| compound | space group | functional | remark | result |
|---|---|---|---|---|
| (SnO2)0.69(WO3)0.16(ZnO)0.15 glass | - | r2SCAN+rVV10 | a learned potential made the glass; this method failed its lab check; its conductivities tend to be low | Allen-Feldman thermal conductivity at 300 K 0.689 W/(m K); thermal diffusivity at 300 K 0.294 mm²/s |
| NiV2S5 | Cmcm | r2SCAN+rVV10 | - | formation energy -0.85 eV per atom |